DFT results

Y2PBrCl2 [Pmmm, #47] by PBEsol => unit cell volume 161.3 Å³, number of atoms in the cell 6
Ca-Ag-Ga compound CaAg3Ga3 [P21/m, #11] by PBEsol => unit cell volume (Z = 2) 256.8 Å³, volume per atom 18.34 Å³
barium iron arsenide (Ba2FeAs2) [Ibam, #72] by r2SCAN+rVV10 => unit cell volume 593.0 Å³, number of formula units Z 4
Li2LuInI6 [Fm-3m] by PBE => unit cell volume 1955 Å³, number of atoms in the cell 40
Hf3ReOsHg2 [Cmcm] by r2SCAN => unit cell volume 538.7 Å³, number of atoms in the cell 28
Ir3In [Pm-3m] by r2SCAN => unit cell volume (4 atoms) 61.78 Å³
iridium zinc boride (Ir2ZnB2) [I4/mmm, #139] by PBE => unit cell volume (10 atoms) 113.7 Å³, volume per atom 11.37 Å³
iron cobalt boride (FeCoB2) [I-4m2, #119] by SevenNet-l3i5 (machine-learned potential) => unit cell volume 127.2 Å³, number of formula units Z 4
YInGa6N8 [C2/m] by r2SCAN+D3(BJ)-ATM => unit cell volume 338.3 Å³, number of atoms in the cell 32
vanadium silicide (V5Si16) [C2, #5] by r2SCAN => unit cell volume 610.7 Å³, number of atoms in the cell 42
Mg4SiGeO8 [P3m1] by SCAN+rVV10 => unit cell volume (14 atoms) 147.2 Å³
AlB2N3 [Amm2, #38] by rVV10 => unit cell volume (Z = 4) 254.8 Å³, volume per atom 10.62 Å³